Task: estimate the r²SCAN result for GaPd₂Ti₂Sb [I4̄2d].
Answer: computed minimum vertical band gap in the presence of SOC 0.60 eV